Computed values

compound  symmetry  method  result
Hg3P2 (mercury(II) phosphide)  Ia-3, no. 206  PBEsol  unit cell volume (80 atoms) 1906 Å³; volume per atom 23.83 Å³
Na3SbS4 (sodium thioantimonate)  I-43m, no. 217  r2SCAN  unit cell volume (16 atoms) 371.4 Å³
Au1 Pd4 Sc1 Zn2  R-3m, no. 166  SevenNet-l3i5 (machine-learned potential)  unit cell volume (hexagonal axes) 380.6 Å³; number of atoms in the cell 24
Al2 Nb1 Ru3  P4/mmm, no. 123  PBEsol  cell volume V (Z = 1) 84.16 Å³; volume per atom 14.03 Å³
Mg2 Pt3 Sc2  R-3m, no. 166  r2SCAN  cell volume (hexagonal axes, Z = 3) 389.5 Å³
Bi2 Li2 Tl1  I4mm, no. 107  r²SCAN+rVV10  unit cell volume (10 atoms) 250.6 Å³; volume per atom 25.06 Å³
AgNbO3 (silver niobate)  C2/m, no. 12  r2SCAN  unit cell volume 265.2 Å³; number of formula units Z 4
Al2 Ga1 In1 O6  R3, no. 146  SevenNet-l3i5 (machine-learned potential)  volume of the unit cell (hexagonal axes) 303.0 Å³; number of formula units Z 3; volume per atom 10.10 Å³
Li2Sc2TiRu3O12  P1  r2SCAN  unit cell volume 203.6 Å³; number of formula units Z 1
Ba2 O6 Pb1 Zr1  P4/mmm, no. 123  PBE  volume of the conventional unit cell 159.9 Å³; number of atoms in the cell 10; volume per atom 15.99 Å³
Sr2BiTaO6  Amm2  PBEsol  unit cell volume (20 atoms) 331.1 Å³
BaHgPaCl6  P-31c  r²SCAN+rVV10  volume of the unit cell (Z = 2) 670.5 Å³
Pb1 Pt1 S1  Pca21, no. 29  r2SCAN  cell volume V (Z = 4) 246.7 Å³
Cu1 In1 S1 Se1  Cc, no. 9  PBEsol  unit cell volume (16 atoms) 358.2 Å³; volume per atom 22.39 Å³
C1 Ge1 Sn1  P-1, no. 2  r2SCAN  conventional cell volume (Z = 24) 1602 Å³
chalcopyrite AgAlS2  I-42d  r2SCAN  cell volume (Z = 4) 338.6 Å³
Co4Pt4Ni  I4/mmm  PBEsol  cell volume (Z = 2) 228.4 Å³; volume per atom 12.69 Å³
Al3 Ir3 Si4  Im-3m, no. 229  PBE  cell volume 624.0 Å³; number of atoms in the cell 40
tetrarooseveltite (bismuth arsenate)  -  PBEsol  cell volume V (24 atoms) 302.4 Å³
Ge3 La4 Ru1  Pmm2, no. 25  r2SCAN  unit-cell volume 209.0 Å³; number of formula units Z 1
tetragonal perovskite SRO  I4/mcm, no. 140  MACE-MPA-0 (machine-learned potential)  volume of the unit cell 251.0 Å³; number of atoms in the cell 20
PbO (lead(II) oxide)  F-43m, no. 216  LDA  volume of the unit cell (Z = 4) 166.9 Å³; volume per atom 20.86 Å³
Mg1 Se5 Te2 Zn6  R3m, no. 160  PBEsol  cell volume V (hexagonal axes, 42 atoms) 1027 Å³
ZnS (zinc sulfide)  P42/mnm, no. 136  r2SCAN  unit cell volume (Z = 4) 164.5 Å³